DFT results

We ran DFT-r2SCAN on the (11-23) facet of ordered W₁.₅Mo₁.₅Al (space group No. 155) and found that its surface energy per unit area is 3.13 J m-2.